Simulation summary

DFT-r2SCAN predicts that Fe2TaGe [Fm-3m] has an enthalpy of formation of -0.10 eV atom⁻¹.

r2SCAN+U predicts that BaLa2CrO5 [Immm] has a density ρ of 6.35 g/cc.

DFT-r2SCAN predicts that a (0 1 0) slab of Ba2Ca3Mg2 [Cmmm, orthorhombic] (Ba-terminated, with Mg beneath) has a directionally averaged tensile surface stress of 0.0 N/m.

DFT-HSE06 gives a substitutional B impurity at the Ta site in tantalum-oxygen glass (28.6 at.% Ta and 71.4 at.% O) (averaged over sites) (remark: this method failed its lab check; a learned potential made the glass; the carrier often lies away from the defect) an ε(1-/2-) − Ev of 1.21 eV and an Ec − ε(1-/2-) of 3.67 eV.

DFT-r2SCAN predicts that CaNi4Ge6 [I-42m] has a ⟨q_Bader⟩(Ca) of 1.38 e, a ⟨q_Bader⟩(Ni) of -0.24 e and a ⟨q_Bader⟩(Ge) of -0.07 e.

DFT-r2SCAN predicts that C40 titanium disilicide has a percentage lattice strain Δa/a at 1% volume dilatation of 0.36 and a percent c-axis strain at 1% volumetric strain of 0.29.

DFT-r2SCAN gives In7IrTaO8 [F-43m, cubic] an average QTAIM atomic volume of In of 18.1 Å³, an average QTAIM atomic volume of Ir of 26.8 Å³, an average QTAIM atomic volume of Ta of 11.2 Å³ and an average QTAIM atomic volume of O of 14.1 Å³.

DFT-r2SCAN predicts that Ni4ZnSn [C2/m, monoclinic] has an ωp of 5.12 eV, an rms band velocity at the Fermi level of 4.48 ×10⁵ m/s, a ρλ of 8.98 ×10⁻¹⁶ Ω m², an ωp,min of 4.54 eV, a largest principal value of ωp of 5.71 eV and an electrical resistivity times electron mean free path (ρ·λ) for transport along the best axis of 7.39 ×10⁻¹⁶ Ω m².